Computed values

DFT (r2SCAN) gives MnCmOTe2 (C2/m) a local magnetic moment on O of 0.04 μ_B.

DFT (r2SCAN) gives Ba2AgF6 (Cmce) a local magnetic moment on Ag of 0.56 μ_B.

DFT (r2SCAN) gives Zr2Cr4Fe3C3 (No. 15) a local magnetic moment on Zr of -0.17 μ_B.

r2SCAN+U gives YMnGaO5 (No. 55) a local magnetic moment on Mn of 2.60 μ_B.

r2SCAN+U predicts that quadruple perovskite GdCu3Mn4O12 has a local magnetic moment on Gd of -6.91 μ_B, a local magnetic moment on Cu of -0.64 μ_B, a local magnetic moment on Mn of 2.88 μ_B and a local magnetic moment on O of -0.10 μ_B.

DFT (r2SCAN) gives HfNi11P (C2/m) a local magnetic moment on Hf of -0.08 μ_B.

DFT (r2SCAN) predicts that Ba2Bi2CuMgF14 (C2/c) has a local magnetic moment on Cu of 0.77 μ_B.

r2SCAN+U predicts that Zn5MnO4(BO3)2 (No. 26) has a local magnetic moment on Mn of 3.06 μ_B.

DFT (r2SCAN) gives Hf4NiGa (P4/mcc) a local magnetic moment on Hf of 0.06 μ_B.

DFT (r2SCAN) gives V5Fe6Al (No. 71) a local magnetic moment on Al of -0.06 μ_B.

DFT (r2SCAN) predicts that Ti4FeAl2O (P-3m1) has a local magnetic moment on Fe of 2.06 μ_B.

r2SCAN+U gives LiPbPuBr6 (P-31c) a local magnetic moment on Pu of 4.81 μ_B.